Calculated properties

| crystal | space group | system | functional | remark | result |
|---|---|---|---|---|---|
| Cd2SnSiAs4 | I-42m | p-type carriers | r2SCAN+SOC | The undoped crystal's own electrons and holes change the coefficient by 10 μV/K or more up to 10¹⁹ per cm³ at 300 K, up to 10²⁰ at 600 K and up to 10²⁰ at 900 K, and the second set's often at heavier doping and lower temperature too. Those values, of which some even have their sign reversed, hang on the gap, and on giving electrons and holes the same relaxation time. r2SCAN usually makes a gap too narrow | maximum power factor divided by relaxation time at 300 K 16 ×10¹⁰ W/(m K² s); maximum power factor divided by relaxation time at 600 K 46 ×10¹⁰ W/(m K² s); maximum power factor divided by relaxation time at 900 K 70 ×10¹⁰ W/(m K² s) |
| scheelite-type KTcO4 | - | Cl on the O site (Cl(O)) | r2SCAN with HSE06 band edges | - | no. of unpaired e⁻ (charge +1) 0.00; no. of unpaired e⁻ (charge 0) 1; no. of unpaired e⁻ (charge -1) 0.00 |
| CuHg2BSe4 | I-4 | - | hybrid DFT (HSE06) | - | calculated VBM–CBM gap 0.71 eV |
| intermetallic Zr2RhPt5 | Pbam | - | DFT (r2SCAN) | - | colour parameter L* 79; a* 0.00; color parameter b* -4; CIELAB chroma C* 4 |
| tetragonal Mo5Si3(110) on a cubic BaF2(110) substrate | - | - | r2SCAN+rVV10 | - | shortest interfacial contact distance 2.08 Å; interface dipole potential 2.20 eV |
| indium bismuth selenide In2BiSe4 | Imma | - | DFT (LDA) | doubtful: it includes the strain energy of another functional's geometry | formation enthalpy -0.41 eV per atom |
| Y8SiAs4S3 | R-3m | - | DFT (r2SCAN) | - | mean atoms-in-molecules (AIM) basin volume for Y 15.6 Å³; mean atoms-in-molecules (AIM) basin volume for Si 33.5 Å³; mean atoms-in-molecules (AIM) basin volume for As 32.7 Å³; mean atoms-in-molecules (AIM) basin volume for S 29.0 Å³ |
| Sc6AsP3S2 | C2/m | - | DFT (r2SCAN) | - | K_0 101 GPa |